Calculated properties

Within r2SCAN+U, CoCsF3 (space group #12) is found to have a 50 K vibrational entropy of 19.0 J/(mol K), a 100 K vibrational entropy of 53.0 J/(mol K), a 200 K vibrational entropy of 112.5 J/(mol K), a 298 K vibrational entropy of 155.0 J/(mol K), a 600 K vibrational entropy of 237.5 J/(mol K) and a 1000 K vibrational entropy of 300.5 J/(mol K).